According to r2SCAN+U, the barium strontium iron oxide Ba<sub>2</sub>SrFe<sub>2</sub>O<sub>6</sub> in I4/mmm, no. 139 (temperature: 600 K) has a lattice thermal conductivity within one 100 nm grain (a) of 2.8 W/(m K), a lattice thermal conductivity within one 100 nm grain (b) of 2.8 W/(m K) and a lattice thermal conductivity within one 100 nm grain (c) of 1.4 W/(m K).
According to DFT-r2SCAN, La<sub>2</sub>OSeF<sub>2</sub> in P6<sub>3</sub>/m, no. 176 (temperature: 300 K) has a lattice thermal conductivity within one 100 nm grain (a) of 1.1 W/(m K), a lattice thermal conductivity within one 100 nm grain (b) of 1.1 W/(m K) and a lattice thermal conductivity within one 100 nm grain (c) of 4.5 W/(m K).